DFT results

Within r2SCAN meta-GGA, Fe3O8Re (#5) is found to have a volume of the unit cell of 259.7 Å³ and a number of atoms in the cell of 24.
Ca2Pd2TeSeO12 (C2) was studied in HSE06 hybrid DFT, where its conventional cell volume equals 448.1 Å³, its number of atoms in the cell equals 36 and its volume per atom equals 12.45 Å³.
CuHfNS (#166) was studied in GGA-PBEsol, where its unit-cell volume (hexagonal axes, Z = 6) equals 327.4 Å³.
PbPa2O6 (P-31m) was studied in r2SCAN+rVV10, where its conventional cell volume equals 150.9 Å³ and its number of atoms in the cell equals 9.
O4TiW (#119) was studied in MACE-MPA-0 (machine-learned potential) (remark: doubtful: it relaxed to a cell whose proportions differ from the given one's by over 8%), where its unit cell volume (12 atoms) equals 152.3 Å³.
BrHOPb (#62) was studied in DFT-LDA, where its unit cell volume equals 281.3 Å³, its number of atoms in the cell equals 16 and its volume per atom equals 17.58 Å³.
Within r2SCAN meta-GGA, Al4CN2O (#121) is found to have a volume of the conventional unit cell of 172.4 Å³, a number of formula units Z of 2 and a volume per atom of 10.77 Å³.
Within GGA-PBEsol, GePRu2Y (#107) (remark: doubtful: it relaxed to a cell whose proportions differ from the given one's by over 8%) is found to have a unit cell volume (Z = 2) of 162.6 Å³ and a volume per atom of 16.26 Å³.
Within r2SCAN meta-GGA, SnPbGe2 (R3m) is found to have a unit cell volume (hexagonal axes) of 363.3 Å³ and a number of formula units Z of 3.
Se2Te2Zr5 (#12) was studied in GGA-PBE, where its cell volume (18 atoms) equals 428.1 Å³ and its volume per atom equals 23.78 Å³.
BiCu4AsI4 (R3m) was studied in HSE06+D3, where its unit cell volume (hexagonal axes, Z = 3) equals 774.9 Å³.
Within EAM (force field), Co3Fe2Pt3 (#115) is found to have a unit cell volume (Z = 1) of 98.91 Å³.
Within GAM, CsRbCdZnF6 (F-43m) is found to have a unit cell volume of 679.9 Å³ and a number of atoms in the cell of 40.
C4H4N6O5 (#14) was studied in r2SCAN+rVV10, where its volume of the conventional unit cell equals 708.3 Å³ and its number of formula units Z equals 4.
Within PET-OMAD-S (machine-learned potential), AsNbSi (#129) is found to have a unit cell volume (Z = 2) of 95.26 Å³.
ZrTi2CuN (P4/mmm) was studied in PET-MAD-S 1.6 (machine-learned potential), where its volume of the conventional unit cell (5 atoms) equals 72.84 Å³ and its volume per atom equals 14.57 Å³.